crystal	space group	method	result
YMoN3	P21/m	DFT (r2SCAN)	E_hull 51 meV per atom; cohesive energy Ec 5.89 eV per atom; D_calc 4.85 g/cm3
triclinic C15H11N3O3	No. 2	r²SCAN+rVV10	E_hull 355 meV per atom; cohesive energy Ec 5.18 eV per atom; D_calc 1.54 g/cm3
trigonal LiRaRhF6	No. 149	DFT (r2SCAN)	E_hull 0.0 meV per atom; cohesive energy Ec 4.42 eV per atom; D_calc 5.22 g/cm3; spin-orbit-corrected formation energy per atom -2.897 eV per atom
Ac(OH)2I	P21/m	r²SCAN+rVV10	E_hull 0.0 meV per atom; cohesive energy Ec 4.77 eV per atom; D_calc 6.44 g/cm3; spin-orbit-corrected formation energy per atom -2.149 eV per atom